AlAs3Ga3P (space group Pmm2) / PET-OMAD-S (machine-learned potential) / cell volume (8 atoms): 176.7 Å³
Hg8SeTe7 (space group Fmm2) / DFT-r2SCAN (remark: doubtful) / cell volume: 2226 Å³ / number of formula units Z: 4
Au2Ni3PdTa2 (space group C222) / DFT-PBEsol / unit cell volume (16 atoms): 225.8 Å³
CN2Ta5Zr (space group P3m1) / DFT-r2SCAN / cell volume: 125.2 Å³ / number of atoms in the cell: 9